Crystal  Space group  Functional  Result
Hf4N3  I4/mmm, tetragonal  PBE  unit cell volume (14 atoms) 187.5 Å³
CsRb3Co2O5  C2/c, monoclinic  PBE+U  unit cell volume (Z = 4) 919.2 Å³
SrIrGe3  I4mm, tetragonal  HSE06  unit cell volume 201.7 Å³; number of atoms in the cell 10
BaPtAl3  I4mm, tetragonal  r²SCAN  unit cell volume (10 atoms) 221.9 Å³; volume per atom 22.19 Å³
PdPtAg2Cd4  P4/mmm, tetragonal  r2SCAN+rVV10  unit cell volume (8 atoms) 139.7 Å³
Sc5Si2Bi2  Cmce, orthorhombic  r²SCAN  unit cell volume 802.4 Å³; number of atoms in the cell 36
SbGaPAs  Pm, monoclinic  PET-MAD-S 1.6 (machine-learned potential)  unit cell volume 299.8 Å³; number of formula units Z 3; volume per atom 24.98 Å³
pyroxene-type BiGaO3  -  r2SCAN+D4  unit cell volume (Z = 4) 274.8 Å³
ordered Ga0.5Al0.5P0.5Sb0.5  Pmm2, orthorhombic  r²SCAN  unit cell volume 98.21 Å³; number of atoms in the cell 4; volume per atom 24.55 Å³
HfTiMoNi  P4mm, tetragonal  r2SCAN+SOC  unit cell volume (4 atoms) 63.18 Å³
V3Cr2W7  Immm, orthorhombic  SevenNet-0 (machine-learned potential)  unit cell volume 353.1 Å³; number of atoms in the cell 24
Bi5AsSb2Se4Te8  Pm, monoclinic  r2SCAN+D3(BJ)  unit cell volume (20 atoms) 630.9 Å³
B1 InN  -  r²SCAN  unit cell volume 100.8 Å³; number of formula units Z 4; volume per atom 12.60 Å³
c-Zr3N4  -  r²SCAN  unit cell volume 311.1 Å³; number of atoms in the cell 28
RbPrO2  Cmcm, orthorhombic  r²SCAN  unit cell volume 643.5 Å³; number of atoms in the cell 32; volume per atom 20.11 Å³
Bi16Ge2Si10O47(O2)  P1  HSE06  unit cell volume (Z = 1) 1140 Å³; volume per atom 14.81 Å³